We ran DFT-HSE06 on scheelite-type KO4Ru and found that its formation energy is -1.02 eV/atom.
When C4H4B2N20 (P-1) is calculated with r²SCAN+rVV10, the formation energy is 0.24 eV/atom.
When O3RuSr (Imma) is calculated with optB88-vdW (remark: doubtful: it includes the strain energy of another functional's geometry), the formation energy is -2.20 eV/atom.
We ran DFT-HSE06 on AsBr2ClSr3 (P4/mmm) and found that its formation energy is -2.09 eV/atom.
We ran r²SCAN+U on Cr2O11Te4 (P21/c) and found that its formation energy is -1.52 eV/atom.
When B2Fe5Hf (Immm) is calculated with DFT-r2SCAN, the formation energy is -0.29 eV/atom.
We ran PET-OMat-S (machine-learned potential) on TiPt2S2Se4 (P3m1) (remark: doubtful: it includes the strain energy of another functional's geometry) and found that its formation energy is -0.63 eV/atom.
When Sr3Cu2Ge4 (C2/m) is calculated with DFT-r2SCAN, the formation energy is -0.57 eV/atom.